First-principles data

Formula  Symmetry  System  Method  Result
BaRhBiO$_{6}$  No. 163  -  BEEF-vdW  net magnetization 0.22 Bohr magnetons per atom
LiAgAl$_{2}$Se$_{4}$  No. 82  temperature: 300, mass of: Li, mass: 107.9  Boltzmann equation in r2SCAN, with Li's mass set to 107.9  directionally averaged κ$_{L}$ at room temperature from the r2SCAN phonon BTE with one element's mass altered 2.08 W/(m K); r2SCAN Boltzmann-transport lattice thermal conductivity κ$_{l}$ along the best-conducting direction at room temperature after mass substitution on one element 2.15 W/(m K); lattice thermal conductivity along the least conductive direction at room temperature (BTE, r2SCAN, one element's atomic mass modified) 1.94 W/(m K); r2SCAN-BTE phonon thermal conductivity anisotropy factor (highest/lowest direction) at room temperature after changing the atomic mass of one element 1.11; r2SCAN BTE isotope-pure κ$_{ph}$ at room temperature, averaged over directions, with one element assigned a different mass 2.10 W/(m K); mean relative phonon linewidth at room temperature (BTE, r2SCAN, one element's mass changed) 2.43 %
Ca$_{2}$CuZn$_{4}$Si$_{3}$  No. 115  -  r²SCAN  B$_{0}$ 80 GPa
CdZnTe2  R3m  +6.75% shear strain between [1-100] and [0001]  DFT-LDA  strain energy 6.296 meV/atom; τ 0.966 GPa
CaH$_{2}$  No. 225  Pbcn starting configuration  GGA-PBEsol  calculated E$_{g}$ 0.00 eV
Cs$_{2}$PmUSe$_{4}$  No. 10  -  r2SCAN+rVV10  heat of formation -1.83 eV atom⁻¹
Sr$_{4}$Te$_{3}$S  No. 13  -  r2SCAN+rVV10  rigidity modulus 25.6 GPa; E 63.2 GPa; Poisson's ratio ν 0.24; crystal density 4.60 g/cm³; K 39.8 GPa; A^U 0.83
Ca$_{2}$Ge$_{3}$O$_{8}$  No. 12  -  r²SCAN  effective mass of electrons 0.40 m0